Calculated properties

[PBEsol] AuKRbAs (Ama2, No. 40): conventional cell volume (Z = 4) = 485.6 Å³
[PBE+D3(BJ)] BiSb₃Se₆ (R3m, No. 160): volume of the unit cell (hexagonal axes) = 801.2 Å³, number of formula units Z = 3
[r2SCAN] Mg4Rh7As6 (Im-3m): unit cell volume (34 atoms) = 528.4 Å³, volume per atom = 15.54 Å³
[LDA] NiRu (R3̄m, No. 166): conventional cell volume (hexagonal axes) = 70.47 Å³, number of formula units Z = 3
[r2SCAN] Tl2CO3 (C2/m): unit-cell volume (24 atoms) = 435.4 Å³
[WC] PtRu (P4/nmm, No. 129): unit cell volume = 57.10 Å³, number of formula units Z = 2
[PBE0] K2LiScSb2 (P-4m2): conventional cell volume (Z = 1) = 190.3 Å³
[r2SCAN] SbB₃O₆ (C2, No. 5): volume of the conventional unit cell = 220.8 Å³, number of atoms in the cell = 20
[AM05] Ga₂Ag₂TeSe₃ (Fmm2, No. 42): unit cell volume = 853.3 Å³, number of formula units Z = 4, volume per atom = 26.67 Å³
[EAM (force field)] Co3NiCu2 (P-6m2): volume of the conventional unit cell (6 atoms) = 68.20 Å³
[TM] lithium indate (R3̄m, No. 166): unit-cell volume (hexagonal axes) = 130.3 Å³, number of atoms in the cell = 12, volume per atom = 10.86 Å³
[PET-OMat-S (machine-learned potential)] LaCoInGaBi (P1): volume of the conventional unit cell (Z = 3) = 377.4 Å³
[MACE-MPA-0 (machine-learned potential)] ZrSnPb₂O₆ (P4/mmm, No. 123): conventional cell volume = 144.3 Å³, number of atoms in the cell = 10
[PBEsol] hexagonal close-packed osmium: unit-cell volume = 27.81 Å³, number of atoms in the cell = 2
[r2SCAN] In₃Mg₂ (R3̄m, No. 166): unit cell volume (hexagonal axes) = 358.1 Å³, number of formula units Z = 3
[r2SCAN] Pu₂LaNa₃S₆ (C2/m, No. 12): cell volume V (Z = 2) = 586.6 Å³, volume per atom = 24.44 Å³